Simulation summary

compound	space group	case	method	theoretical band gap [eV]
monoclinic Ba6PdSe5	C2/m	-	HSE06	2.12
monoclinic C14H10N2	P21/c	at p = 2 GPa	B3PW91	3.66